Computed values

AlIn₂ScO₆ (R3, No. 146), at T = 300 K by DFT-r2SCAN → cubic forces at classical thermal displacements percent of harmonic 14, four phonon percent of heat carrying phonons scattering 3, tunnelling percent of conductivity 3
KTe₃O₆F (R-3, No. 148), at T = 300 K by DFT-r2SCAN → cubic forces at classical thermal displacements percent of harmonic 15, four phonon percent of heat carrying phonons scattering 13, tunnelling percent of conductivity 39